Pnma Sr2Si(100) on P63mc ZnO(10-10) | r2SCAN+rVV10 with HSE06 band edges | valence-band offset (film minus the substrate): 2.53 eV | conduction-band offset (film minus the substrate): 0.802 eV
rhombohedral Co2Fe5 (R-3m) | r²SCAN | ε1 at 633 nm: -1.6 | imaginary part of the dielectric function at 633 nm: 18
hexagonal Ca2Cu3Ga6 (P-62m) | r²SCAN | bulk modulus K: 74 GPa
cubic Hg3S4Zn (P-43m), antisite S on the Hg sublattice, at the chemical potential limit most favorable to the defect | r2SCAN+rVV10 with HSE06 band edges | charge-state -2 formation energy (EF at the VB maximum): 4.01 eV
monoclinic Ag5Ge (C2/m) | r²SCAN | DOS within ~0.2 eV of EF: 0.286 states/eV per atom
monoclinic C16H8F4N2 (C2/c) | r2SCAN+rVV10 | heat of formation: -0.22 eV per atom
tetragonal AuGaV (P4/nmm) | r²SCAN | shortest V–V bond length: 2.57 angstrom | dNN(V–Ga): 2.65 angstrom | dNN(Au–Ga): 2.69 angstrom
thiospinel Ni2CoS4 (Fd-3m) | r2SCAN with spin–orbit coupling | orbital moment of Ni for a-axis magnetisation: 0.037 μ_B | orbital moment of Co for a-axis magnetisation: 0.075 μ_B
monoclinic RhSc5 (C2/m), (100) slab, Sc-terminated, with Sc and ScRh beneath | r²SCAN | azimuthally averaged tensile surface stress: 1.5 N/m
NiMn5S8 (F-43m) | r²SCAN | volume per atom: 17.8 Å³ per atom
orthorhombic Ca3LaTe4 (Cmmm) | r2SCAN+rVV10 | modulus of elasticity in shear: 27.5 GPa | elastic modulus (E): 68.7 GPa | Poisson's ratio: 0.25 | D_calc: 4.95 g/cc | bulk modulus B: 45.9 GPa | A^U: 1.3
rhombohedral BaGaPtSr (R3m) | r2SCAN+rVV10 | average QTAIM atomic volume of Ba: 42.8 Å^3 | average QTAIM atomic volume of Sr: 40.4 Å^3 | average QTAIM atomic volume of Pt: 35.0 Å^3 | average QTAIM atomic volume of Ga: 24.1 Å^3
rhombohedral AlGaSb2 (R3m), electrons as charge carriers | HSE06 with spin–orbit coupling | thermoelectric power at 900 K and a carrier density of 1e+18 cm⁻³: -461 μV K⁻¹ | thermoelectric power at 900 K and a carrier density of 1e+19 cm⁻³: -298 μV K⁻¹ | thermoelectric power at 900 K and a carrier density of 1e+20 cm⁻³: -183 μV K⁻¹
monoclinic Mg2O3V (C2/m) | r2SCAN+U | net spin moment: 0.00 Bohr magnetons per atom
SiO2(100) [P4_12_12] grown on cubic AlAs(110) | r2SCAN+rVV10 with HSE06 band edges | valence-band offset (film minus the substrate): -2.54 eV | conduction-band offset (film minus the substrate): 3.03 eV
amorphous Hf78Mg22 oxide | r2SCAN+rVV10 (remark: a learned potential made the glass) | material density: 8.588 g/cc | elastic modulus (E): 156.070 GPa | avg. CN of cations: 6.139 | avg. bond length: 2.095 angstrom | per-atom formation energy: -3.609 eV per atom
tetragonal AlCaNiSi2 (I-4m2) | r²SCAN | calculated bandgap energy: 0.00 eV
MgTiAg4 (Cmmm), +1.5% uniaxial strain along [100] | GGA-PBEsol | DOS within ~0.2 eV of EF: 0.491 states/eV per atom | energy relative to the unstrained structure: 2.042 meV per atom | uniaxial normal stress (compression negative): 2.454 GPa
Hf4Se3Te5, two-dimensional structure, biaxial in-plane strain ε = +0.75% | GGA-PBEsol | DOS within ~0.2 eV of EF: 0.253 states/eV per atom | energy relative to the unstrained structure: 0.588 meV per atom | average in-plane stress (tensile positive): 0.430 N/m
rhombohedral MgSe2Te3Zn4 (R3m), uniaxial strain ∥ [1-100]: +1% | SevenNet-l3i5 (machine-learned potential) | min. optical phonon freq. at Γ (imag. as negative): 29.15 cm⁻¹
tetragonal BaBi4Mg2Sr (I4mm) | r2SCAN+rVV10 | heat of formation: -0.77 eV per atom
CdIn2SiAs4 (I-42m), at 600 K | r2SCAN+rVV10 | phonon frequency at 50% of cumulative κ_lat (grain size 100 nm): 43 cm⁻¹ | phonon frequency at 90% of cumulative κ_lat (grain size 100 nm): 106 cm⁻¹
orthorhombic CrSiTi (Pnma) | r²SCAN | Ti 3d partial density of states at the Fermi level per eV per Ti atom: 0.67 | Cr 3d partial density of states at the Fermi level per eV per Cr atom: 0.68 | Si 3p partial density of states at the Fermi level per eV per Si atom: 0.13
trigonal AcIInO6 (P312) | r²SCAN | net spin moment: 0.11 Bohr magnetons per atom
Ag2NiCr2S6 (C2/m) | r²SCAN | mean-field estimate of the ordering temperature: 305 K | paramagnetic Curie–Weiss temperature: -177 K | width of the magnon spectrum: 55 meV | maximum magnon propagation speed: 23 km s⁻¹ | lowest spin-wave speed c_min: 5.3 km s⁻¹
zircon-type BiO4V, (100) slab | band alignment in G0W0 (on r2SCAN's bands) | surface quasiparticle ionisation energy (IE) from G_0W_0: 8.41 eV | surface electron affinity from one-shot GW: 4.33 eV | G0W0 valence band offset (hole barrier) from GaAs at the most stable surface: 2.68 eV | lower of the electron and hole barriers from GaAs (G0W0): -0.16 eV | G0W0 conduction band offset relative to GaAs for the most stable surface: -0.16 eV
trigonal SeSn3Te2 (P-3m1) | r2SCAN+rVV10 | ε1 at 633 nm: -9.1 | imaginary part of the dielectric function at 633 nm: 51
Er3Ni6Al2 (Im-3m) | r²SCAN | spectral reflectance R(λ) at 450 nm: 53 % | spectral reflectance R(λ) at 550 nm: 66 % | spectral reflectance R(λ) at 633 nm: 68 % | spectral reflectance R(λ) at 650 nm: 66 %
monoclinic Ag4Cd2GeS8Si (Pm), (001)-plane biaxial strain: +2% | Hartree-Fock | calculated direct gap Eg,dir: 8.636 eV
cubic FeGaV2 (F-43m) | r²SCAN | λ_dip (reflectance): 460 nm | reflectance at the dip minimum: 50 %
monoclinic Rb2Se3Si (C2/m) | r2SCAN+rVV10 | hull distance: 0.0 meV per atom | atomisation energy per atom: 3.58 eV per atom | D_calc: 3.69 g/cc
monoclinic BiLaO4 (C2/c), native Bi interstitial, at the chemical potentials of the host's decomposition phases | r2SCAN with HSE06 band edges (remark: further charges may be stable) | ΔHf (EF = E_VBM + Eg/2): 1.71 eV